1. NaBa₄Bi₃O₁₂ [Im3̄m], electron transport: HSE06+SOC Seebeck coefficient S at T = 300 K and doping concentration 1e+18 cm⁻³ -353 μV K⁻¹, Seebeck coefficient S at T = 300 K and doping concentration 1e+19 cm⁻³ -168 μV K⁻¹, Seebeck coefficient S at T = 300 K and doping concentration 1e+20 cm⁻³ -48 μV K⁻¹
2. celestine (SrSO₄), electron transport: r²SCAN+SOC Seebeck coefficient S at T = 300 K and doping concentration 1e+18 cm⁻³ -402 μV K⁻¹, Seebeck coefficient S at T = 300 K and doping concentration 1e+19 cm⁻³ -211 μV K⁻¹, Seebeck coefficient S at T = 300 K and doping concentration 1e+20 cm⁻³ -67 μV K⁻¹